Calculated properties

La3CoRh intermetallic (P2_1/m) by r²SCAN => unit cell volume 283.9 Å³, number of formula units Z 2
TaCu intermetallic (P-6m2) by EAM (force field) => volume of the conventional unit cell 28.62 Å³, number of formula units Z 1
bismuth indium sulfide BiInS2 (P2_1/m) by r²SCAN+rVV10 => unit-cell volume (Z = 2) 206.4 Å³, volume per atom 25.80 Å³
PtRh3Al4 intermetallic (Im-3m) by r²SCAN => unit cell volume 216.2 Å³, number of formula units Z 2, volume per atom 13.51 Å³
TiRh8 (I4/mmm) by PET-OMAD-S (machine-learned potential) => unit cell volume (18 atoms) 244.6 Å³
Nd2Co3Al9 intermetallic (Cmcm) by r²SCAN => cell volume V (56 atoms) 902.2 Å³
PbSi4C5 (I-4m2) by PET-MAD-S 1.6+D3(BJ) (machine-learned potential) => volume of the unit cell (Z = 2) 232.8 Å³, volume per atom 11.64 Å³
Zr11Ni8 (Immm) by r²SCAN => volume of the unit cell 670.7 Å³, number of atoms in the cell 38, volume per atom 17.65 Å³
strontium bismuth scandium oxide Sr2BiScO6 (P2_1/c) by r²SCAN => cell volume V 276.2 Å³, number of atoms in the cell 20
indium gallium antimonide In4GaSb5 (I-4) by r²SCAN+D3(BJ) => unit cell volume 665.9 Å³, number of formula units Z 2, volume per atom 33.30 Å³
cesium barium chloride Cs2BaCl4 (I4/mmm) by HSE => unit cell volume 630.1 Å³, number of formula units Z 2
WNbS3Se (Cm) by PBE+D3(BJ) => volume of the unit cell (Z = 4) 440.3 Å³, volume per atom 18.35 Å³